Simulation summary

1. monoclinic BaZrSi2O7 (space group P21/c, monoclinic): DFT (r2SCAN) atomic volume 14 Å³ per atom
2. sulvanite-type Cu3TaTe4: DFT (r2SCAN) atomic volume 26 Å³ per atom
3. MnPt3Al (space group C2/c): DFT (r2SCAN) atomic volume 15 Å³ per atom
4. cubic TaRu2Ti (space group Fm-3m, cubic): PET-OMAD-S (machine-learned potential) atomic volume 15 Å³ per atom